tetragonal Ba3Lu2O7 [I4/mmm]
functional: r2SCAN+SOC
conventional cell volume (Z = 2): 399.1 Å³
volume per atom: 16.63 Å³

rhombohedral RbIrS2 [R-3m]
functional: optB88-vdW
conventional cell volume (hexagonal axes): 256.1 Å³
number of formula units Z: 3

trigonal KMnCrCl6 [P-31c]
functional: r2SCAN+U+rVV10
conventional cell volume (18 atoms): 471.8 Å³

Li2NiAsH [R3m]
functional: r2SCAN
conventional cell volume (hexagonal axes, Z = 3): 195.8 Å³
volume per atom: 13.05 Å³

monoclinic RhIr2Ga8 [C2/m]
functional: r2SCAN
conventional cell volume (22 atoms): 362.8 Å³
volume per atom: 16.49 Å³

In2GeS [I-42d]
functional: optB88-vdW
conventional cell volume: 469.0 Å³
number of formula units Z: 4
volume per atom: 29.31 Å³

Be3Al2C3 [Cm]
functional: r2SCAN
conventional cell volume (16 atoms): 143.0 Å³

tetragonal Y2AsBi [P4/mmm]
functional: r2SCAN
conventional cell volume (4 atoms): 112.8 Å³
volume per atom: 28.21 Å³

tetragonal Cs2SnClBr5 [I4mm]
functional: PBEsol
conventional cell volume (18 atoms): 620.8 Å³

Ca2VCo2Ge5 [Ibam]
functional: r2SCAN
conventional cell volume (40 atoms): 677.2 Å³

trigonal RuIr2 [P-3m1]
functional: optB88-vdW
conventional cell volume: 43.13 Å³
number of formula units Z: 1
volume per atom: 14.38 Å³

rhombohedral Ta2V3Cr [R-3m]
functional: PBEsol
conventional cell volume (hexagonal axes, Z = 3): 257.8 Å³
volume per atom: 14.32 Å³